Calculated properties

Within r2SCAN, VAu in P2/m (remark: doubtful: the result may have an error that comes from the set-up or the analysis) is found to have a mean first-shell distance at the Au site of 2.841 Å.